Computed values

With r2SCAN+rVV10, we obtain for Ba₂GaGeN (space group P2₁/m) (for T = 600 K) a median free path (heat carriers) of 17 nm, a median speed (heat carriers) of 2.0 km/s and a median lifetime (heat carriers) of 7.6 ps.

With r2SCAN+rVV10, we obtain for hexagonal lanthanum bromide (space group P6₃/m) (for T = 300 K) a median free path (heat carriers) of 11 nm, a median speed (heat carriers) of 1.7 km/s and a median lifetime (heat carriers) of 5.5 ps.

With r2SCAN, we obtain for Cu2ZnIn2S5 (space group Cm) (at 300 K) a median free path (heat carriers) of 190 nm, a median speed (heat carriers) of 2.5 km/s and a median lifetime (heat carriers) of 74 ps.

With r2SCAN+U, we obtain for La3YFe4O12 (space group Pm) (at 300 K) a median free path (heat carriers) of 62 nm, a median speed (heat carriers) of 3.2 km/s and a median lifetime (heat carriers) of 15 ps.